{"formula": "NiCo2GeSi2", "sg": "P4mm", "xc": "HISS", "calculated band gap [eV]": 0.00}